First-principles data

Pd1 Se2 (space group Fd-3m) by BLYP (remark: doubtful: it includes the strain energy of another functional's geometry) → energy relative to the Pnnm structure -21.96 meV/atom
Ba3 O16 P4 Sc2 (space group P21/c) by r2SCAN meta-GGA → distance to the next valence band 0.00 eV
N8 Sc1 Zr6 (space group Fm-3m) by r2SCAN meta-GGA → elastic constant (C11) 502 GPa, elastic constant (C12) 108 GPa, elastic constant (C44) 153 GPa
C5H9N9 (space group P21/m) by r2SCAN+rVV10 → electron density of states mass 3.0 m_e, effective density of conduction states at 300 K 1.3e+20 per cm³, distance to the next conduction band 0.00 eV, hole mass 3.5 m_e, hole density of states mass 4.1 m_e, effective density of valence states at 300 K 2.1e+20 per cm³
C5H8IN3 (space group P21/c) by r2SCAN+rVV10 → electrons per atom (filled shells, I 5p) 5.7, band centre from the valence band top (filled shells, I 5p) -0.48 eV
Ge2 Hf1 Rh3 (space group P63/mmc) by r2SCAN meta-GGA → volume 15.1 Å³ per atom
Ca2Ti3O8 (space group C2/m), interstitial Ca by r2SCAN with HSE06 band edges (remark: further charges may be stable) → unpaired electrons (charge +2) 0.00, unpaired electrons (charge +1) 1
Ba1 S2 Sn1 (space group P21/c), neutral S-site vacancy (V_S), site 4e at 0.42 0.66 0.11, S-rich by r2SCAN+rVV10 → unrelaxed formation energy 3.13 eV, change of net moment 0.0 μB
Cu4 Na1 P3 (space group R-3m) by MACE-MPA-0 (machine-learned potential) → lowest optical phonon at the zone centre (negative if imaginary) 68.69 cm⁻¹
Cr1 Cs2 S4 Zn1 (space group Fddd) by r2SCAN+rVV10 → calculated band gap 1.32 eV
Fe2Ni3Ir2 (space group C2/m) by r2SCAN meta-GGA → formation energy -0.06 eV per atom
C4H7ON (space group P-1) by r2SCAN+rVV10 → elastic constant (C45) 0.2 GPa, elastic constant (C46) -4.3 GPa, elastic constant (C56) -0.4 GPa